With r2SCAN meta-GGA, we obtain for Pb<sub>2</sub>ZnPdLa in I-4m2 a cell volume of 248.0 Å³ and a number of formula units Z of 2.
With DFT (PBEsol), we obtain for the strontium palladium selenide Sr$_2$PdSe$_3$ in Immm a cell volume of 315.2 Å³ and a number of formula units Z of 2.